compound  symmetry  case  theory  remark  result  measured
GaAs(110) covered by ErSi  -  -  r²SCAN  -  interface energy -0.27 J/m²  -
sapphire (Al2O3)  -  C_Al–Ti_Al  HSE  C_Al–Ti_Al(-4) has rearranged away from the named sites; the host may rearrange around C_Al–Ti_Al(-4); the host may rearrange around C_Al(-3)  binding energy (positive if they attract) (Fermi level at the conduction band's bottom) 1.25 eV  -
film of WO3(001) (P4/nmm) on K2O(111) (Fm-3m)  -  -  r2SCAN+rVV10  -  work of separation 0.716 J/m²; shortest distance across 2.56 Å; interface dipole 3.86 eV  -
Ca2YZn3  P4/mmm, no. 123  -  HSE  -  calculated band gap 0.00 eV  -
In2GaBi  P2_1/m, no. 11  -  r2SCAN+rVV10  -  field gradient Vzz (Ga) -5.62 ×10²¹ V/m²; field gradient's asymmetry (Ga) 0.43; quadrupole coupling size (Ga) 23.2 MHz; highest NQR line (Ga) 12.0 MHz; field gradient Vzz (Bi) -29.0 ×10²¹ V/m²; field gradient's asymmetry (Bi) 0.26  -
Mo(110) deposited on corundum-structured Al2O3(0001)  -  -  r2SCAN+rVV10  -  spacing 2.21 Å  -
UIr2  Fd-3m  -  r²SCAN  -  site moments (U) 2.08 μB; site moments (Ir) -0.17 μB  -
ordered IrSi0.5Ge1.5  Pm, no. 6  -  GGA-PBEsol  -  longitudinal speed of sound in a polycrystal 4.957 km/s; transverse speed of sound in a polycrystal 2.666 km/s; elastic Debye temperature 347.9 K  -
Zr5Ru4In  P4/mmm, no. 123  -  LDA  -  calculated band gap 0.00 eV  -
Ti6Sn7O26  C2/c  -  r²SCAN  -  net magnetic moment 0.00 μB per atom  -
monoclinic ZrO2  P21/c  Cl on O's site, site 4e at 0.43 0.17 0.66, in the growth that favours it most  r2SCAN with HSE06 band edges  -  formation energy with Fermi level in mid gap 0.63 eV  -
Cs2CoP4O12  P2_1/c, no. 14  -  r2SCAN+U  -  volume 16.4 Å³ per atom  -
ordered Sc0.5In0.25Ga0.25N  P2/m, no. 10  +2.4% isotropic strain within the (001) plane  r²SCAN  -  longest distance from Sc to its first shell of neighbours 2.297 Å; strain normal to the (001) plane -1.065 %  -
ordered Rb0.8K0.2Br  Immm, no. 71  -  r2SCAN+rVV10  -  nearest neighbours (K–Br) 3.31 Å; nearest neighbours (Rb–Br) 3.39 Å  -
ordered CaZr0.5Ti0.5SiO5  P-1, no. 2  point defect Eu_Ca, at the allowed chemical potentials that minimize its formation energy  r2SCAN with HSE06 band edges  further charges may be stable  formation energy with Fermi level at valence band top (charge +1) -2.94 eV; formation energy with Fermi level at valence band top (charge 0) 0.10 eV  -
BiCu3O6  Cmmm, no. 65  -  r²SCAN  -  nearest neighbours (Cu–O) 1.82 Å; nearest neighbours (Bi–O) 2.29 Å  -
YPdZnGa2  I-4m2  -  r²SCAN  -  quadrupole coupling size (Ga) 9.43 MHz; highest NQR line (Ga) 5.20 MHz  -
MgCu2-type BaPd2  -  -  r²SCAN  -  states at the Fermi level per eV per atom of its element (Ba 5d) 0.23; states at the Fermi level per eV per atom of its element (Pd 4d) 0.063  -
Rb4MnSbCl12  P4/mmm  -  r2SCAN+U+rVV10  -  electron mass (in the ab plane) 1.1 m_e; electron mass (along c) 2.0 m_e  -
Sr3Mo2Al3  Pm, no. 6  -  r²SCAN  -  formation energy -0.17 eV per atom  -
Co2AuTe4  C2/m, no. 12  -  r2SCAN+rVV10  -  bulk modulus 78 GPa  -
TiMoCo6  P4/mmm, no. 123  at the lattice parameters of TiMoRu6  GGA-PBEsol  doubtful  density of states within about 0.2 eV of the Fermi level 1.082 states/eV per atom; spin polarisation near the Fermi level -85.17 %; largest spin moment on one atom 1.047 μB  -
LaPt2Ge  Pnma, no. 62  -  r²SCAN  -  colour CIELAB (L*) 78; colour CIELAB (a*) -1; colour CIELAB (b*) 5; colour CIELAB (C*) 5  -
C26H20N4O18Tb2(10-1) surface  P-1, no. 2  outermost layer H (out of CH), subsurface 2 H (out of CH2O), O, a half-occupied layer of C2H2O2, CO (out of CH2O), C (out of CH) and C2H, from the bulk band edges  r2SCAN+rVV10  4f levels left out  surface ionization energy 6.87 eV  -
CuZn(110) deposited on Ti-terminated Ti3SiC2(0001)  -  -  r2SCAN+rVV10  -  work of separation 3.92 J/m²; work of adhesion (at most twice the metal's surface energy) 3.23 J/m²; contact angle 0 degrees; spacing 2.23 Å  -
Rb2FeCl4  I4/mmm, no. 139  -  r2SCAN+U+rVV10  -  distance to the next valence band of its spin 0.84 eV  -
InF  P4/nmm, no. 129  -  vdW-DF-cx  -  volume 19.7 Å³ per atom  -
Pnma Cr3C(001) on P63/mmc Re(10-11)  -  -  r2SCAN+rVV10  -  work of separation 6.81 J/m²; shortest distance across 2.32 Å; contact potential -0.69 eV  -
FeMoO4  C2, no. 5  -  r2SCAN+U  -  Neel temperature 16 K; mean field temperature 64 K; Curie Weiss temperature -36 K  FeMoO4 (high-pressure modification (triclinically distorted NiWO4 type), P-1): Néel temperature 45 K (magnetic susceptibility and Mössbauer)
ordered SrCuSb0.5P0.5  P-6m2, no. 187  -  r²SCAN  -  states at Fermi level with spin-orbit coupling 0.12 per eV per atom  -
AlBPSb  P3m1, no. 156  +1% isotropic strain within the (0001) plane  PBEsol+SOC  -  volume 19.7 Å³ per atom  -
CaMnAl11  C2/m, no. 12  -  r²SCAN  metallic, and in good metals electrons carry most of the heat  bulk over shear modulus 1.74; longitudinal sound speed 6.75 km/s; transverse sound speed 3.85 km/s; mean sound speed 4.28 km/s; Debye temperature 496 K; minimum lattice thermal conductivity 1.2 W/(m K)  -